First-principles data

Ba₄Bi₃ScO₁₂ (space group Im3̄m); r²SCAN; reflectance at a wavelength of 450 nm 14 %; reflectance at a wavelength of 550 nm 20 %; reflectance at a wavelength of 633 nm 18 %; reflectance at a wavelength of 650 nm 18 %
La4GeTe2Se (space group P2/m); r2SCAN+rVV10; reflectance at a wavelength of 450 nm 27 %; reflectance at a wavelength of 550 nm 26 %; reflectance at a wavelength of 633 nm 27 %; reflectance at a wavelength of 650 nm 27 %
Sc₃Au₂Al (space group P4/mmm); r²SCAN; reflectance at a wavelength of 450 nm 43 %; reflectance at a wavelength of 550 nm 49 %; reflectance at a wavelength of 633 nm 55 %; reflectance at a wavelength of 650 nm 55 %
SmNiGe₃ (space group Cmmm); r²SCAN; reflectance at a wavelength of 450 nm 49 %; reflectance at a wavelength of 550 nm 53 %; reflectance at a wavelength of 633 nm 56 %; reflectance at a wavelength of 650 nm 56 %
Mg4In3 (space group P63/m); r²SCAN; reflectance at a wavelength of 450 nm 89 %; reflectance at a wavelength of 550 nm 89 %; reflectance at a wavelength of 633 nm 89 %; reflectance at a wavelength of 650 nm 89 %
Mg₅AgAu₆ (space group Immm); r²SCAN; reflectance at a wavelength of 450 nm 85 %; reflectance at a wavelength of 550 nm 85 %; reflectance at a wavelength of 633 nm 84 %; reflectance at a wavelength of 650 nm 83 %
Pd₅AuP₂ (space group Immm); r²SCAN; reflectance at a wavelength of 450 nm 44 %; reflectance at a wavelength of 550 nm 51 %; reflectance at a wavelength of 633 nm 62 %; reflectance at a wavelength of 650 nm 63 %
AgAu₇ (space group Fm3̄m); r²SCAN; reflectance at a wavelength of 450 nm 39 %; reflectance at a wavelength of 550 nm 54 %; reflectance at a wavelength of 633 nm 93 %; reflectance at a wavelength of 650 nm 94 %